{"compound": "AgSe₂", "space_group": "#58", "system": "temperature: 300", "method": "PET-MAD, anharmonic (SCPH), at 300 K, on a structure that the potential relaxed and DFT didn't", "volume at 300 K by SCPH in a learned potential [Å³ per atom]": 23.85, "vibrational entropy at 300 K by SCPH in a learned potential [J/(mol K)]": 129.0}
{"compound": "AgHg₂BSe₄", "space_group": "#82", "system": "temperature: 300", "method": "PET-OMAD, anharmonic (SCPH), at 300 K, on a structure that the potential relaxed and DFT didn't", "volume at 300 K by SCPH in a learned potential [Å³ per atom]": 23.63, "vibrational entropy at 300 K by SCPH in a learned potential [J/(mol K)]": 328.8}
{"compound": "ordered AgGaTe₀.₅Se₁.₅", "space_group": "#5", "system": "temperature: 300", "method": "PET-MAD, anharmonic (SCPH), at 300 K, on a structure that the potential relaxed and DFT didn't", "volume at 300 K by SCPH in a learned potential [Å³ per atom]": 26.45, "vibrational entropy at 300 K by SCPH in a learned potential [J/(mol K)]": 168.0}
{"compound": "ScAl", "space_group": "Pm-3m", "system": "temperature: 300", "method": "PET-MAD, anharmonic (SCPH), at 300 K, on a structure that the potential relaxed and DFT didn't", "volume at 300 K by SCPH in a learned potential [Å³ per atom]": 19.46, "vibrational entropy at 300 K by SCPH in a learned potential [J/(mol K)]": 55.2}